compound  symmetry  method  real dielectric function ε1(633 nm)  imaginary part of the dielectric function at 633 nm
monoclinic MgGa₆Sn₂  C2/m, No. 12  r2SCAN  -43  25
Pd4Te  P-421c  r2SCAN  -0.72  17